Computed values

Q: What does r2SCAN with the gap of HSE06, with independent particles give for Nd2ZnIrO6 [P21/c]?
A: The k_film(193 nm) is 1.03, the film RI at 193 nm is 2.74 and the thickness for OD 3 at 193 nm is 99 nm.

Task: estimate the r2SCAN with HSE06 band edges result for substitutional gallium on the aluminum site (Ga_Al) in α-alumina (growth conditions most conducive to defect formation).
Answer: defect formation energy E^f for a mid-gap Fermi level 0.28 eV

Task: estimate the WC result for AgAu₈InLa₂ [P-4m2, #115] (periodic 1/1 multilayer).
Answer: near-Fermi-level density of states (DOS, window half-width ≈ 0.4 eV) 0.441 states/eV per atom

Task: estimate the r2SCAN meta-GGA result for Au₈In₂Zn [Immm, #71].
Answer: ρλ along the worst axis 15.4 ×10⁻¹⁶ Ω m²

Q: What does TM give for a neutral Pd-on-Mg antisite in SrMgPdSi2 [I-4m2] (25-atom cell, from the pure elements) (remark: doubtful: it includes the strain energy of another functional's geometry)?
A: The ΔEf is -0.7 eV.

Q: What does DFT-LDA give for neutral interstitial lithium (Liᵢ) in As₃Ga₅InP₃ [P3m1, #156] (relative to the pure elements, supercell of 36 atoms) (remark: doubtful: it includes the strain energy of another functional's geometry)?
A: The ΔEf is 0.1 eV.

Task: estimate the r2SCAN meta-GGA result for the AlGa₂Ti(111) surface [P4/mmm, #123] (remark: on (111), C next to Ti, H to Al and Ti).
Answer: r2SCAN dissociative adsorption energy of CH₄ (adjacent fragments) 1.18 eV

Q: What does HSE06 hybrid DFT give for interstitial magnesium (Mgᵢ) in calcium magnesium silicide (CaMgSi) [Pnma, #62] (remark: further charges may be stable)?
A: The (2+/+) CTL above the VBM is 0.24 eV, the (2+/+) CTL below the CBM is 0.05 eV, the (+/0) CTL above the VBM is 0.28 eV and the (+/0) CTL below the CBM is 0.01 eV.